DFT results

At the r2SCAN meta-GGA level, Cu4AuBi [No. 216] shows a mean Bader basin volume (Cu) of 12.3 Å³, a mean Bader basin volume (Au) of 20.2 Å³ and a mean Bader basin volume (Bi) of 20.4 Å³.

According to r2SCAN meta-GGA, FeGeO [Amm2] has an elastic constant (C44) of 26.2 GPa, an elastic constant (C55) of 26.7 GPa and an elastic constant (C66) of 37.8 GPa.

At the r2SCAN+U level, CrSnF4 [No. 109] shows a magnetisation of 0.50 T.

According to DFT (PBEsol), Mo4WRu3 [No. 123] has a lowest optical phonon at the zone centre (negative if imaginary) of -37.04 cm⁻¹.

According to MACE-MPA-0 (machine-learned potential), Rb5CuAs2 [R-3m] has a bulk modulus of 15 GPa.

At the r2SCAN with HSE06 band edges level, F(O) in Cd4Al6MoO16 [No. 217] (site 8c at 0.11 0.11 0.11, in the growth that favours it most) shows a formation energy with Fermi level at valence band top (charge +1) of -2.49 eV and a formation energy with Fermi level at valence band top (charge -1) of 6.12 eV.

According to r2SCAN+rVV10, RbCuPtCl6 [No. 149] has a cohesive energy with spin-orbit coupling of 3.06 eV/atom.

At the r2SCAN meta-GGA level, LaY2AlN [No. 123] shows a plasma frequency of 3.11 eV, a rms Fermi velocity of 4.59 ×10⁵ m/s, a resistivity times mean free path of 23.5 ×10⁻¹⁶ Ω m², a lowest plasma frequency of 2.98 eV, a highest plasma frequency of 3.17 eV and a resistivity times mean free path along best axis of 22.7 ×10⁻¹⁶ Ω m².

According to r2SCAN + spin-orbit coupling, BiSeI [No. 62] (remark: The undoped crystal's own electrons and holes change the coefficient by 10 μV/K or more up to 10¹⁸ per cm³ at 900 K, and the second set's often at heavier doping and lower temperature too. Those values hang on the gap, and on giving electrons and holes the same relaxation time. r2SCAN usually makes a gap too narrow. HSE06 gives these bands a gap of 1.39 eV) has a undoped Seebeck coefficient (a, 600 K) of 145 μV/K, a undoped Seebeck coefficient (b, 600 K) of -537 μV/K and a undoped Seebeck coefficient (b, 900 K) of -386 μV/K.

According to HSE06 + spin-orbit coupling, In0.5625Al0.1875Ga0.25As/GaAs0.875Sb0.125 on InP(001) has an electron barrier from the first layer into the second of 0.0310 eV, a hole barrier from the first layer into the second of -0.344 eV, a theoretical first layer's gap of 0.882 eV and a theoretical second layer's gap of 0.569 eV.

According to r2SCAN + spin-orbit coupling, Co3Ni [No. 187] has an orbital moments (spins along c, Ni) of 0.043 μB and an orbital moments (spins along a, Ni) of 0.042 μB.

According to r2SCAN+rVV10, 3R-Ta2CS2 [No. 166] has a mean Bader basin volume (Ta) of 11.3 Å³, a mean Bader basin volume (C) of 11.9 Å³ and a mean Bader basin volume (S) of 22.8 Å³.